First-principles data

We ran r2SCAN+rVV10 on KZnNpS3 (space group Cmcm, No. 63) and found that its hole eff. mass (a direction) is 0.33 m0, its hole mass along the b-axis is 22 m0 and its mh* (∥ c) is 40 m0. When C10H8N2O8Se2V2 (space group P-1) is calculated with DFT-HSE06, the largest magnitude of the magnetisation integrated over one V-centred atomic sphere is 0.69 μ_B.